compound	symmetry	case	theory	distance from iron to the furthest atom in its first coordination sphere [angstrom]	εzz (z normal to the (001) plane) [%]
Fe2CoAl2Ga2	Fmmm	-1.5% biaxial strain in the (001) plane	DFT-r2SCAN	2.447	0.871